DFT results

formula	symmetry	theory	result
L12 VRh3	-	r2SCAN	cell volume V 53.76 Å³; number of formula units Z 1; volume per atom 13.44 Å³
monoclinic Zr2Ta2NbNi	C2/m, monoclinic	r2SCAN	cell volume V (12 atoms) 224.8 Å³
hexagonal Sr5CaSe6	P-62m, hexagonal	MACE-MPA-0 (machine-learned potential)	cell volume V 368.6 Å³; number of atoms in the cell 12
NbMo3S4Se4	P3m1	GFN1-xTB (tight binding)	cell volume V 217.9 Å³; number of formula units Z 1
monoclinic WAs2	C2/m, monoclinic	OFR2	cell volume V 202.5 Å³; number of formula units Z 4
chalcopyrite CdSnSb2	-	r2SCAN	cell volume V 559.7 Å³; number of atoms in the cell 16
L12 PtCu3	-	r2SCAN	cell volume V (Z = 1) 50.03 Å³; volume per atom 12.51 Å³
rocksalt HgS	-	PBEsol	cell volume V 163.1 Å³; number of atoms in the cell 8
tetragonal HgF	I4/mmm, tetragonal	r2SCAN+D4	cell volume V (8 atoms) 145.0 Å³
hexagonal RbBeAs	P63/mmc, hexagonal	r2SCAN	cell volume V 146.9 Å³; number of atoms in the cell 6
B2 PdCu	Pm-3m, cubic	r2SCAN+rVV10	cell volume V (2 atoms) 26.10 Å³
monoclinic NiSn	C2/m, monoclinic	optB86b-vdW	cell volume V 264.7 Å³; number of atoms in the cell 16; volume per atom 16.54 Å³